First-principles data

## Nb2O2(SO4)3 [Pna2_1, #33], N_O, site 4a at 0.21 0.47 0.04
r2SCAN with HSE06 band edges results
remark: further charges may be stable
ZPL energy for electron capture by the 0 charge state: 2.42 eV
relaxation energy E_rel (electron capture, initial charge 0): 1.28 eV
⟨ħω⟩ (e⁻ capture, initial q = 0): 83 meV
lower-bound estimate of the Huang–Rhys parameter S for electron trapping in charge state 0: 15.4
classical energy barrier to non-radiative electron capture by the defect in charge state 0: 0.25 eV
photoluminescence peak energy for radiative recombination of a conduction-band electron with the defect in charge state 0: 1.14 eV